formula & space group & method & reflectance dip wavelength [nm] & minimum reflectance of the dip [%] \\
\hline
Sc3Pd2In & P4/mmm & r²SCAN & 440 & 31 \\
Ti3Zr3GeSi2 & P-62m & r²SCAN & 470 & 40 \\
GaZn5Sc2 & Cmcm & r²SCAN & 440 & 42 \\
InPd2La2 & Cmmm & r²SCAN & 440 & 41 \\
GaHf2N & P63/mmc & r²SCAN & 600 & 50 \\